{"compound": "Ca5Bi2Sb2", "space_group": "Cmce", "method": "r2SCAN+rVV10", "calculated Eg^SOC [eV]": 0.00}